Simulation summary

According to r2SCAN+rVV10 with HSE06 band edges, P63mc AlN(0001)A on R-3m RbSmO2(0001) (remark: 4f levels left out) has a valence-band edge of AlN above that of RbSmO2 of -2.26 eV and a conduction-band edge of AlN above that of RbSmO2 of -1.50 eV.
At the r2SCAN+rVV10 with HSE06 band edges level, a F-43m GaAs(110)/Pm-3m Ca3BiN(110) heterostructure shows a valence-band edge of GaAs above that of Ca3BiN of -1.41 eV and a conduction-band edge of GaAs above that of Ca3BiN of -0.811 eV.
According to hybrid DFT (HSE06), F-43m SiC(111)B on F-43m BP(111)A, fit 3 (remark: not checked against measurements) has a valence-band edge of SiC above that of BP of -2.04 eV and a conduction-band edge of SiC above that of BP of -1.77 eV.
According to r2SCAN+rVV10 with HSE06 band edges, a Fd-3m Si(100)/Cmcm InPO4(011) heterostructure has a valence-band edge of Si above that of InPO4 of 2.89 eV and a conduction-band edge of Si above that of InPO4 of -0.52 eV.
At the r2SCAN+rVV10 with HSE06 band edges level, a F-43m ScPtSb(100)/P4/nmm AgLaOS(001) heterostructure shows a valence-band edge of ScPtSb above that of AgLaOS of 1.68 eV and a conduction-band edge of ScPtSb above that of AgLaOS of 0.0597 eV.
According to r2SCAN+rVV10 with HSE06 band edges, a P4_2/mnm MgF2(100)/Fddd Sc2Se3(001) heterostructure has a valence-band edge of MgF2 above that of Sc2Se3 of -6.49 eV and a conduction-band edge of MgF2 above that of Sc2Se3 of 1.90 eV.
According to r2SCAN+rVV10 with HSE06 band edges, R3m BaTiO3(11-20) on P61 In2Se3(10-10) has a valence-band edge of BaTiO3 above that of In2Se3 of -1.97 eV and a conduction-band edge of BaTiO3 above that of In2Se3 of -0.17 eV.
At the r2SCAN+rVV10 with HSE06 band edges level, a F-43m ZnS(110)/P-4m2 HgCdTe2(100) [zincblende (110)] heterostructure shows a valence-band edge of ZnS above that of HgCdTe2 of -1.26 eV and a conduction-band edge of ZnS above that of HgCdTe2 of 1.71 eV.
At the r2SCAN+rVV10 with HSE06 band edges level, a P-1 Te3SeO8(001)/C2/c Y2SiO5(20-1) heterostructure shows a valence-band edge of Te3SeO8 above that of Y2SiO5 of 0.440 eV and a conduction-band edge of Te3SeO8 above that of Y2SiO5 of -2.20 eV.
At the r2SCAN+rVV10 with HSE06 band edges level, a F-43m InP(110)/Cmc2_1 BaZnF4(010) heterostructure shows a valence-band edge of InP above that of BaZnF4 of 4.60 eV and a conduction-band edge of InP above that of BaZnF4 of -1.18 eV.
At the r2SCAN+rVV10 with HSE06 band edges level, I4/mmm Th2N2Te(102) on R-3m GeSb2Te4(0001) shows a valence-band edge of Th2N2Te above that of GeSb2Te4 of 0.352 eV and a conduction-band edge of Th2N2Te above that of GeSb2Te4 of 2.17 eV.
According to r2SCAN+rVV10 with HSE06 band edges, P-4m2 InGaP2(001) [zincblende (100)] on Cmcm AgCuS(110), fit 2 has a valence-band edge of InGaP2 above that of AgCuS of 0.140 eV and a conduction-band edge of InGaP2 above that of AgCuS of 0.791 eV.